DFT results

bilayer NbCoTe2
functional: r²SCAN+rVV10
remark: this method failed a lab check: work of separation
work of separation W_sep: 0.370 J/m^2

Fm-3m PbF2(111) on F-43m GaAs(111)A, fit 3
functional: r²SCAN+rVV10
W_sep: 0.658 J/m^2
minimum interfacial distance: 2.12 angstrom
interface dipole barrier: -0.568 eV

ScAs (100)/BaO2 (001) interface
functional: r²SCAN+rVV10
remark: this method failed a lab check: work of separation
W_sep: 1.07 J/m^2

P63/mmc La(0001) on Fm-3m LaN(100)
functional: r²SCAN+rVV10
remark: this method failed a lab check: work of separation
W_sep: 1.45 J/m^2

GaAs (111)B/Zn3Mo2O9 (001) interface
functional: r²SCAN+rVV10
W_sep: 0.870 J/m^2
minimum interfacial distance: 1.86 angstrom
interface dipole barrier: 1.19 eV

NiTiO3 (0001)/InAs (111)A interface
functional: r²SCAN+rVV10
W_sep: 1.14 J/m^2
minimum interfacial distance: 2.26 angstrom
interface dipole barrier: -0.65 eV

RuO2 (101)/Ba2NF (10-14) interface
functional: r²SCAN+rVV10
remark: this method failed a lab check: work of separation
W_sep: 1.54 J/m^2

Sn (110)/MnTe (10-12) interface
functional: r²SCAN+rVV10
remark: this method failed a lab check: work of separation
W_sep: 0.75 J/m^2

I4/mcm Mo5Si3(101) on P42/mnm MoO2(100)
functional: r²SCAN+rVV10
W_sep: 2.79 J/m^2
minimum interfacial distance: 1.86 angstrom
work function difference (Mo5Si3 minus MoO2): -1.97 eV

P42/mnm Bi2MgO6(110) on Fm-3m Li2S(110)
functional: r²SCAN+rVV10
W_sep: 1.63 J/m^2
minimum interfacial distance: 1.68 angstrom
interface dipole barrier: 2.17 eV

LaSb (100)/YZn (110) interface
functional: r²SCAN+rVV10
W_sep: 1.42 J/m^2
minimum interfacial distance: 2.84 angstrom
work function difference (LaSb minus YZn): 0.12 eV

V2C (110)/PaN (110) interface
functional: r²SCAN+rVV10
W_sep: 4.12 J/m^2
minimum interfacial distance: 1.94 angstrom
work function difference (V2C minus PaN): 0.46 eV